Simulation summary

crystal  space group  system  method  result  lab value
Hf₃Rh₂Pd  Cmmm  -  r2SCAN  real part of the relative permittivity at 633 nm -6.3; imaginary permittivity ε″ at 633 nm 9.4  -
fluorite calcium fluoride  -  +1% uniaxial strain parallel to [111]  DD-r²SCANH  computed Eg^dir 12.94 eV  unstrained CaF2 (fluorite, Fm-3m): smallest direct gap 11.7 eV (single crystal, Γ15-Γ1 interband transition, above exciton peak, reflection spectra)
La2Au4InGe3  P-4m2  -  r2SCAN  shear modulus μ 33.1 GPa; Young's modulus of elasticity 89.1 GPa; negative ratio of transverse to axial strain 0.34; mass density 10.7 g/cm³; bulk modulus under hydrostatic loading 94.4 GPa; AU 0.45  -
K₃InI₄  Cmmm  -  r²SCAN+rVV10 shifted to the HSE06 gap  direct-transition absorption onset at α = 1 × 10⁴ cm⁻¹ 3.66 eV; computed E_onset − Eg 0.03 eV; direct-transition absorption onset at α = 10 × 10⁴ cm⁻¹ 4.07 eV; direct optical absorption coefficient α at λ = 589 nm 0.00 per μm; ideal solar conversion efficiency of a 0.5 micron thick PV cell without phonon-assisted absorption 0.7 %  -
LiAgO  F4̄3m  -  r2SCAN  V/N 12.7 Å3/atom  -
Li2CuAsS4  I-4  -  r2SCAN  ΔEf -0.73 eV atom⁻¹  -
AgZn₂F₆  C2/m  -  r2SCAN  per-atom electron population of the occupied Ag(4d) states 9.3; Ag 4d-band center vs. VBM (occupied states) -2.43 eV; per-atom electron population of the occupied Zn(3d) states 9.9; Zn 3d-band center vs. VBM (occupied states) -3.76 eV; per-atom electron population of the occupied F(2p) states 5.7; F 2p-band center vs. VBM (occupied states) -3.49 eV  -
monoclinic aluminum niobate  -  N-on-O substitution (N_O), Wyck. 4i, x/a = 0.27, y/b = 0, z/c = 0.17  r²SCAN with HSE06 band edges  photoluminescence linewidth at 300 K for recombination of a conduction-band electron with the defect in charge state 0 0.75 eV  -
NaYCl4  P2/c  -  r²SCAN+rVV10  energy separation between the two highest valence bands 0.06 eV  -
KAuTl₄  Pmma  -  r2SCAN  V/N 30.1 Å3/atom  -
Zr₂Pt₂InSb  I4̄2d  -  HSE06 with spin–orbit coupling  σ/τ at zero doping and T = 600 K 0.00012 ×10¹⁸ per Ω m s; σ/τ at zero doping and T = 900 K 0.0093 ×10¹⁸ per Ω m s  -
LiNbI₆  C2/m  -  HSE06  computed VBM–CBM gap 1.02 eV  -
Sc₄Pd₁₅Bi  P4/mmm  -  r2SCAN  electric field gradient Vzz at Bi 9.94 ×10²¹ V/m²; EFG asymmetry (Bi) 0.00; Bi quadrupolar coupling magnitude 101 MHz; highest Bi NQR frequency 16.9 MHz  -
Ho₂Pd₂Pb  P4/mbm  -  r2SCAN  ωp 4.38 eV; rms Fermi velocity ⟨v_F²⟩^(1/2) 5.75 ×10⁵ m/s; product of resistivity and mean free path 16.1 ×10⁻¹⁶ Ω m²; smallest principal plasma frequency 3.74 eV; Drude plasma energy (maximum over directions) 5.44 eV; best-axis ρλ 12.2 ×10⁻¹⁶ Ω m²  -
ZnIn₂CrO₆  P1  -  r²SCAN+U  r.m.s. amplitude of vibration of chromium parallel to the a axis at 298 K 0.062 Å; rms vibrational amplitude of Cr in the b direction at 298 K 0.063 Å; square root of the c-axis mean-square displacement (MSD) of Cr at 298 K 0.064 Å; r.m.s. amplitude of vibration of oxygen parallel to the a axis at 298 K 0.074 Å; rms vibrational amplitude of O in the b direction at 298 K 0.073 Å; square root of the c-axis mean-square displacement (MSD) of O at 298 K 0.080 Å  -
CsEuCr₂O₈  P3̄m1  -  r2SCAN  energy above the ground-state hull 0.0 meV/atom; cohesive energy (E_coh) 4.97 eV atom⁻¹; mass density 3.53 g/cm³  -